orthorhombic HfTiIr in Imma, No. 74 | DFT (r2SCAN) | total spin moment per formula unit 0.00 μB
LaRuAsO in P4/nmm | DFT (r2SCAN) | total spin moment per formula unit 0.00 μB
monoclinic Cs₂Be₃TeSe₃ in Cc, No. 9 | HSEsol | total spin moment per formula unit 0.00 μB
hexagonal NiFe₉ in P-6m2, No. 187 | DFT (PBEsol) (remark: another spin order may be lower) | total spin moment per formula unit 1.65 μB
monoclinic CsCrAs₂S₇ in C2, No. 5 | hybrid DFT (HSE06) (remark: not the ground state) | total spin moment per formula unit 3.00 μB
orthorhombic Ba₃GaTiN₄ in Cmcm, No. 63 | DFT (r2SCAN) (remark: the magnetic order is undecided) | total spin moment per formula unit 0.74 μB
orthorhombic Hf₂Sb in Pnnm, No. 58 | DFT (r2SCAN) | total spin moment per formula unit 0.00 μB
orthorhombic K₂PtS₂ in Immm, No. 71 | DFT (r2SCAN) | total spin moment per formula unit 0.00 μB
monoclinic La₂CoCrO₆ in P2₁/c, No. 14 | r2SCAN+U | total spin moment per formula unit 3.0 μB
tetragonal CuCdSbSe₄ in I-4, No. 82 | r2SCAN+rVV10 | total spin moment per formula unit 0.00 μB
hexagonal ThFe₄Co in P-6m2, No. 187 | DFT (r2SCAN) | total spin moment per formula unit 10.87 μB
hexagonal Mo₂N₃ in P6₃/mmc, No. 194 | r2SCAN+rVV10 | total spin moment per formula unit 0.00 μB
Ba2LuRuO6 in Fm-3m | DFT (PBE) (remark: not the ground state) | total spin moment per formula unit 3.00 μB
tetragonal La₂Pt₄ZnSi₃ in P-4m2, No. 115 | r2SCAN+rVV10 | total spin moment per formula unit 0.00 μB
triclinic BiHgF₈ in P-1, No. 2 | HSE06+D3 | total spin moment per formula unit 0.00 μB
TlWO3 in Pm-3m | DFT (r2SCAN) (remark: the magnetic order is undecided) | total spin moment per formula unit 0.12 μB
pyrochlore lanthanum stannate | r2SCAN+rVV10 | total spin moment per formula unit 0.00 μB
Cu4FeGe2S7 in C2 | DFT (r2SCAN) | total spin moment per formula unit 0.00 μB
CsCd2PCl2 in P-4m2 | DFT (r2SCAN) | total spin moment per formula unit 0.00 μB
rhombohedral UON in R-3m, No. 166 | r2SCAN+rVV10 | total spin moment per formula unit 1.00 μB
cubic Ge₇Si in P-43m, No. 215 | DFT (r2SCAN) | total spin moment per formula unit 0.00 μB
cubic FeCo₂Zn in Fm-3m, No. 225 | DFT (PBEsol) | total spin moment per formula unit 4.75 μB
Fr3Ce(PO4)2 in P-3m1 | r2SCAN+U | total spin moment per formula unit 1.00 μB
SrCu in Pnma | DFT (r2SCAN) | total spin moment per formula unit 0.00 μB
hexagonal Y₃Ag₃Hg₂ in P-62m, No. 189 | DFT (LDA) | total spin moment per formula unit 0.00 μB
tetragonal Li₉(CN₂)₄(N₃) in I-4, No. 82 | DFT (r2SCAN) | total spin moment per formula unit 0.00 μB
tetragonal Mn₃Co₃Ni₂N₂ in P4mm, No. 99 | optB88-vdW (remark: another spin order may be lower) | total spin moment per formula unit 10.88 μB
tetragonal RuGa₂Al in P4₂/mnm, No. 136 | DFT (r2SCAN) | total spin moment per formula unit 0.00 μB
orthorhombic Hf₆Ta₇B₁₆ in Imm2, No. 44 | DFT (r2SCAN) | total spin moment per formula unit 0.00 μB
rhombohedral Mn₄Co₃ in R-3, No. 148 | DFT (r2SCAN) | total spin moment per formula unit 13.08 μB
orthorhombic TaWRe in Cmmm, No. 65 | DFT (r2SCAN) | total spin moment per formula unit 0.00 μB
hexagonal Hf₂TlN in P6₃/mmc, No. 194 | r2SCAN+rVV10 | total spin moment per formula unit 0.00 μB